[MACE-MPA-0 (machine-learned potential)] hexagonal U3O8, initial space group P-62m: E_form = -3.39 eV per atom; vs observed: U3O8 (alpha): formation enthalpy -3574.8 kJ/mol (298 K)